DFT results

| Compound | Symmetry | Case | Method | Result |
|---|---|---|---|---|
| monoclinic Ag₂O₆TeZn₂ | C2/m | external pressure of 4 GPa | PBEsol | largest Ag–ligand distance in the first coordination shell 2.090 Å; dilatation ΔV/V -6.162 % |
| monoclinic Al₅NiTiW | P2 | uniaxial strain ε = -1.5% along [010] | BEEF-vdW | density of electronic states g(E) within roughly 0.2 eV on either side of the Fermi level 0.601 states/eV per atom; strain energy 3.085 meV atom⁻¹; σ (uniaxial, tension positive) -4.495 GPa |
| TlLa2NiO6 | P21/c | - | HSE06 | theoretical bandgap energy 1.55 eV |
| tetragonal CoPdSn₄ | P4/mmm | - | r2SCAN | mean atoms-in-molecules (AIM) charge on Co -0.46 e; mean atoms-in-molecules (AIM) charge on Pd -0.86 e; mean atoms-in-molecules (AIM) charge on Sn 0.33 e |
| rhombohedral CoIrO₆Sr₃ | R-3c | - | r2SCAN | energy above the hull (EAH) 8 meV atom⁻¹; cohesive energy 5.31 eV atom⁻¹; crystallographic density Dx 6.87 g/cc; SOC-corrected formation energy -2.203 eV atom⁻¹ |
| In3GaTe4 | R3m | - | RS-DDH | theoretical bandgap energy 0.81 eV |
| Rb2PuBr6 | P4/mnc | - | HSE06 | theoretical bandgap energy 2.19 eV |
| monoclinic Ge₂O₆Si | C2/c | (100) face, top layer half a layer of Ge₂O₂, then 2 O, from the bulk band edges | r2SCAN | conduction band minimum below the vacuum level 3.32 eV |